First-principles data

formula & functional & superconducting temperature at other mu star (0.10) [K] & superconducting temperature at other mu star (0.16) [K] \\
\hline
anticotunnite dimagnesium silicide & r²SCAN & 0.00 & 0.00 \\